Compound	Space group	Case	Method	Mean lattice thermal conductivity in r2SCAN at 300 K [W/(m K)]	Lattice thermal conductivity in its worst direction at 300 K by the Boltzmann equation in r2SCAN [W/(m K)]	Ratio of the best direction's lattice thermal conductivity to the worst's at 300 K by the Boltzmann equation in r2SCAN	Mean width of the phonons, as a share of their frequency, at 300 K by the Boltzmann equation in r2SCAN [%]	Share of the lattice thermal conductivity that is tunnelling between modes at 300 K by the Boltzmann equation in r2SCAN [%]
YTaRu2Os2Sn2	P-4m2, #115	temperature: 300	Boltzmann equation in r²SCAN	9.7	8.18	1.28	0.37	0.96